{"compound": "TiCr3Li3O8(01-12) surface", "space_group": "No. 166", "system": "on: anion", "method": "r²SCAN+U", "H adsorption energy at an anion site [eV]": -0.15}